VSi2O6 [Pbca, no. 61] | r2SCAN+U | nearest neighbours (Si–O) 1.60 Å | nearest neighbours (V–O) 1.79 Å